Compound  Symmetry  Functional  Result
Th2CBr2  R-3m  r2SCAN+rVV10  unit cell volume (hexagonal axes) 390.9 Å³; number of atoms in the cell 15
NaCl-type ThN  -  MACE-MPA-0 (machine-learned potential)  unit cell volume (8 atoms) 139.5 Å³
N4 Ti1 W3  No. 44  r2SCAN+D3(BJ)  unit cell volume (16 atoms) 158.3 Å³; volume per atom 9.894 Å³
PbSO3  P21/m  DFT (r2SCAN)  unit cell volume 147.0 Å³; number of atoms in the cell 10